Simulation summary

LaPuNI2Br in C2/m by r2SCAN+rVV10 shifted to the HSE06 gap => refractive index along the b axis at 589 nm 2.64, refractive index at 589 nm for light polarized along c 2.35, refractive index at 589 nm normal to the bc plane 2.43
VS2I2 in No. 2 by r2SCAN+rVV10 shifted to the HSE06 gap => refractive index n for 589 nm light polarised at 21° to the c axis 2.72, principal refractive index at 589 nm (31° from b) 2.98, refractive index n at 60° from [100] (λ = 589 nm) 3.45